Calculated properties

Calculations on PdSnS4 (space group P-1) with rev-vdW-DF2 yield a unit cell volume of 123.0 Å³ and a number of formula units Z of 1.
With DFT-r2SCAN, we obtain for AlMoNb2 (space group Fm-3m) a unit cell volume (Z = 4) of 268.6 Å³.